First-principles data

compound  symmetry  theory  unit cell volume (16 atoms) [Å³]
Co4AgNiAl2  #65  MACE-MPA-0 (machine-learned potential)  198.6
SrCa3O4  #65  PBEsol  229.9